DFT results

[Stillinger-Weber (force field)] Zn6S3Se2Te (P3m1): minimum optical phonon frequency ω_min at the Γ point (imaginary modes negative) = 38.74 cm⁻¹
[MACE-MPA-0 (machine-learned potential)] pyrite-type SiO2 (Pa-3): minimum optical phonon frequency ω_min at the Γ point (imaginary modes negative) = 316.8 cm⁻¹
[DFT-PBEsol] ordered TiCuSiAs0.5P0.5 (P4mm): minimum optical phonon frequency ω_min at the Γ point (imaginary modes negative) = 110.4 cm⁻¹, basal-plane ρ_e-ph at 300 K = 23.19 uOhm cm, c-axis resistivity due to electron-phonon scattering at 300 K = 56.05 uOhm cm, electron-phonon coupling strength λ = 0.216, electronic MFP λ_e (T = 300 K) = 9.683 nm
[DFT-HSE06] YPd2Al (P63/mmc), at 6 GPa: minimum optical phonon frequency ω_min at the Γ point (imaginary modes negative) = 80.19 cm⁻¹
[DFT-r2SCAN] AcSBr (P4/nmm), -1.2% axial strain in the [001] direction: minimum optical phonon frequency ω_min at the Γ point (imaginary modes negative) = 63.39 cm⁻¹, mean high-frequency relative permittivity = 4.440, orientationally averaged refractive index in the long-wavelength limit = 2.107, refractive index difference n_e − n_o = -0.091
[r2SCAN+rVV10] Hf3PtS3Se5 (P3m1), under biaxial strain of +1% in the (0001) plane: minimum optical phonon frequency ω_min at the Γ point (imaginary modes negative) = 16.38 cm⁻¹
[DFT-PBEsol] PbGe6Si (P3m1): minimum optical phonon frequency ω_min at the Γ point (imaginary modes negative) = 30.67 cm⁻¹
[DFT-HSE06] blue gold (AuIn2), +0.75% axial strain in the [110] direction: minimum optical phonon frequency ω_min at the Γ point (imaginary modes negative) = 111.2 cm⁻¹
[DFT-r2SCAN] Al2BiSbTe4 (P2/m): minimum optical phonon frequency ω_min at the Γ point (imaginary modes negative) = -41.72 cm⁻¹
[DFT-PBEsol] TiMo2Al intermetallic (Ama2): minimum optical phonon frequency ω_min at the Γ point (imaginary modes negative) = 118.6 cm⁻¹, electron-phonon coupling strength λ = 0.892, electronic MFP λ_e (T = 300 K) = 1.643 nm
[LC-ωPBE] Cu2CaSiSe4 (I-42m): minimum optical phonon frequency ω_min at the Γ point (imaginary modes negative) = 42.42 cm⁻¹
[DFT-HSE06] Nb4W3Mo2 intermetallic (P-3m1): minimum optical phonon frequency ω_min at the Γ point (imaginary modes negative) = 113.2 cm⁻¹
[DFT-PBEsol] AgTaF6 (P42/mcm): minimum optical phonon frequency ω_min at the Γ point (imaginary modes negative) = 10.37 cm⁻¹, mean high-frequency relative permittivity = 2.627, orientationally averaged refractive index in the long-wavelength limit = 1.621, refractive index difference n_e − n_o = -0.007
[DFT-PBEsol] ordered In0.25Ga0.75P0.5As0.5 (P3m1): minimum optical phonon frequency ω_min at the Γ point (imaginary modes negative) = 45.81 cm⁻¹
[Stillinger-Weber (force field)] cadmium mercury telluride (CdHg5Te6) (P3m1), +0.8% axial strain in the [0001] direction: minimum optical phonon frequency ω_min at the Γ point (imaginary modes negative) = 19.00 cm⁻¹
[r2SCAN+D3(BJ)-ATM] barium oxide (BaO) (P6_3mc): minimum optical phonon frequency ω_min at the Γ point (imaginary modes negative) = 42.38 cm⁻¹, mean high-frequency relative permittivity = 3.645, orientationally averaged refractive index in the long-wavelength limit = 1.909, refractive index difference n_e − n_o = 0.028 [experiment: BaO (Fm-3m): refractive index = 1.98 (at 589.3 nm, 293 K); BaO (rock-salt, Fm-3m): electronic permittivity = 3.8]
[PET-OMat-S (machine-learned potential)] β-magnesium pyrophosphate: minimum optical phonon frequency ω_min at the Γ point (imaginary modes negative) = 55.74 cm⁻¹
[vdW-DF3-opt1] BSF (P2_1/m): minimum optical phonon frequency ω_min at the Γ point (imaginary modes negative) = 85.61 cm⁻¹
[DFT-PBEsol] SrIn4AgPd2 intermetallic (Immm): minimum optical phonon frequency ω_min at the Γ point (imaginary modes negative) = 50.06 cm⁻¹
[PET-OMat-S (machine-learned potential)] AuAl intermetallic (P-6m2): minimum optical phonon frequency ω_min at the Γ point (imaginary modes negative) = 169.3 cm⁻¹
[r2SCAN+D3(BJ)] Mo3SnS7Te (P3m1), +1% strain along [1-100], no Poisson relaxation: minimum optical phonon frequency ω_min at the Γ point (imaginary modes negative) = 15.27 cm⁻¹
[PET-MAD-S 1.6 (machine-learned potential)] Mg4Cd2STe5 (P3m1): minimum optical phonon frequency ω_min at the Γ point (imaginary modes negative) = 23.02 cm⁻¹
[DFT-r2SCAN] VNiPt2 intermetallic (P4/mmm): minimum optical phonon frequency ω_min at the Γ point (imaginary modes negative) = 98.73 cm⁻¹
[SevenNet-0 (machine-learned potential)] titanium gallium silicide (TiGaSi) (Cmcm), under biaxial strain of -2.4% in the (001) plane: minimum optical phonon frequency ω_min at the Γ point (imaginary modes negative) = 62.90 cm⁻¹